Calculated properties

Task: estimate the r2SCAN result for Sc3Ni4P4 [No. 71].
Answer: volume 13.3 Å³/atom

Q: What does r2SCAN+rVV10 give for Rh4InBi12 [No. 204]?
A: The plasma frequency is 2.61 eV, the rms Fermi velocity is 4.60 ×10⁵ m/s and the resistivity times mean free path is 34.8 ×10⁻¹⁶ Ω m².